With r2SCAN+U, we obtain for FeGe2LiO6 (space group C2/c, no. 15) a unit cell volume of 436.0 Å³ and a number of atoms in the cell of 40. Calculations on Pt4Tm5 (space group Pnma, no. 62) with r2SCAN yield a volume of the conventional unit cell of 785.9 Å³, a number of formula units Z of 4 and a volume per atom of 21.83 Å³. Calculations on Be6GeO12Si4 (space group I-43m, no. 217) with r2SCAN yield a conventional cell volume of 455.4 Å³ and a number of formula units Z of 2. Calculations on BiInO2 (space group P63/mmc, no. 194) with rev-vdW-DF2 yield a conventional cell volume of 136.7 Å³, a number of formula units Z of 2 and a volume per atom of 17.09 Å³. With r2SCAN+rVV10, we obtain for N4O2RbTaTi4 (space group P63/mmc, no. 194) a unit-cell volume (24 atoms) of 257.8 Å³. With r2SCAN+rVV10, we obtain for Se4WZr (space group P312, no. 149) a cell volume V (72 atoms) of 1689 Å³. With r2SCAN, we obtain for C3SiTi3 (space group P63mc, no. 186) a unit cell volume of 155.8 Å³, a number of formula units Z of 2 and a volume per atom of 11.13 Å³. Calculations on Sr2AuP (space group R3m) with PET-OMat-S (machine-learned potential) yield a unit cell volume (hexagonal axes) of 388.4 Å³ and a number of formula units Z of 3. With r2SCAN, we obtain for LiS2Sm (space group R-3m, no. 166) a unit cell volume (hexagonal axes, 12 atoms) of 258.0 Å³. Calculations on PbTeZr6 (space group Pm-3, no. 200) with r2SCAN+rVV10 yield a unit cell volume (Z = 1) of 178.0 Å³. With SevenNet-l3i5 (machine-learned potential), we obtain for Mg2N3P5Si4Zn2 (space group P1, no. 1) a cell volume of 260.1 Å³, a number of formula units Z of 1 and a volume per atom of 16.25 Å³. Calculations on NiHf2 (space group Fm-3m) with PBEsol yield a conventional cell volume of 230.3 Å³ and a number of atoms in the cell of 12.